Calculations on CuCo5S8 in F-43m with r²SCAN yield a magnetic moment of 2.00 μB/formula unit.
Calculations on SmAlO3 (samarium monoaluminate) in Pnma with HSE (remark: 4f moments left out) yield a net moment per formula unit of 0.00 μB.
Calculations on Li2Fe2(PO4)(P2O7) in Cm with r2SCAN+U yield a magnetic moment of 0.00 μB/formula unit.
With r2SCAN+rVV10, we obtain for Ba6PtBi2 in Immm a net magnetic moment of 0.00 μB/formula unit.
Calculations on YSc3S6 in R-3 with r2SCAN+rVV10 yield a magnetic moment per formula unit of 0.00 μB.
Calculations on Gd3CBr3 in I4132 with r2SCAN+rVV10 yield a total magnetic moment of 0.00 μB/formula unit.
With r²SCAN, we obtain for SrEuZr2O6 in Imm2 a net magnetic moment of 7.0 μB/formula unit.
With DFT-LDA, we obtain for L21 Ni2VSn a net magnetic moment of 0.00 μB per formula unit.
With r²SCAN, we obtain for AuO2 (gold dioxide) in P42/mnm a magnetic moment per formula unit of 0.00 μB.
Calculations on Ti3SnO8 in P2 with r2SCAN+rVV10 yield a total spin moment of 0.00 μB/formula unit.
Calculations on Fe2Ni9Pb in P4/mmm with r²SCAN (remark: another spin order may be lower) yield a magnetic moment per formula unit of 11.44 μB.
Calculations on SnGe5As2 in R3m with r2SCAN+rVV10 yield a total magnetization per formula unit of 0.00 μ_B.
With r2SCAN+rVV10, we obtain for Fe3Ni2 in Pmna a net moment of 9.76 μB/formula unit.
Calculations on Ni3S2 (nickel subsulphide) in Ia-3d with r²SCAN (remark: the magnetic order is undecided) yield a net moment per formula unit of 0.00 μB.
With r²SCAN, we obtain for Ti6InAl in P-6m2 a magnetic moment per formula unit of 0.04 μB.
Calculations on LiMgCo2Mn4S8 in P-42m with r²SCAN yield a total spin moment of 13.00 μB/formula unit.
With r2SCAN+rVV10, we obtain for NbIBr3 in P-1 a net moment per formula unit of 0.00 μB.
Calculations on Ag5Bi3S7 in R3m with GGA-PBE yield a magnetic moment of 0.00 μB per formula unit.
With r²SCAN, we obtain for Pb8O5(AsO4)2 in C2/m a total spin moment of 0.00 μB/formula unit.
Calculations on Ti10Mn8FeRu in I4/mmm with BEEF-vdW (remark: another spin order may be lower) yield a total spin moment per formula unit of 2.04 μB.
Calculations on BaSrO2 in Fd-3m with HSE yield a magnetic moment per formula unit of 0.00 μB.
With BEEF-vdW, we obtain for Gd2O3 in Ia-3 a total magnetic moment per formula unit of 0.00 μB.
With r²SCAN, we obtain for Ba2Ac2CuGa3 in Pmm2 a net magnetic moment of 0.00 μB/formula unit.
With r2SCAN+rVV10, we obtain for Mn2FePd9 in P-3m1 (remark: another spin order may be lower) a magnetic moment of 14.34 μB/formula unit.